DFT results

## ZrS3 (P21/m), As on S's site, site 2e at 0.03 0.25 0.83
DD-RSH-CAM results
(0/−1) acceptor level above the valence band: 1.48 eV
(0/−1) acceptor level below the conduction band: 0.76 eV

## CaRu6As4 (calcium ruthenium arsenide) (P-6m2, hexagonal)
DFT (r2SCAN) results
K0: 205 GPa

## CaCr(CO3)2 (P-1)
hybrid DFT (HSE06) results
calculated Eg: 3.77 eV

## KLi2Ba4Ru2H15 (P-3m1, trigonal)
DFT (r2SCAN) results
formation energy per atom: -0.56 eV atom⁻¹

## CoPt5 intermetallic (Amm2, orthorhombic)
DFT (r2SCAN) results
electronic density of states N(EF) with SO coupling: 0.88 per eV per atom
cohesive energy including spin-orbit coupling: 5.07 eV atom⁻¹

## K3SbSeS3 (R3c)
r2SCAN, of the electrons alone, at long wavelengths results
birefringence magnitude: 0.085
refractive index: 1.966

## Fe2PdAl2B2 (iron palladium aluminum boride) (Cmmm, orthorhombic), -2.4% isotropic strain within the (001) plane
PET-OMat-S (machine-learned potential) results
average volume per atom: 10.3 Å³ per atom

## Cs2Cu2MnCl6 (cesium copper manganese chloride) (C2/m, monoclinic)
r2SCAN+U+rVV10 shifted to the HSE06 gap results
refractive index at 589 nm normal to the ab plane: 1.84
real part of the refractive index for E ∥ b at 589 nm: 1.87
refractive index along the a axis at 589 nm: 1.87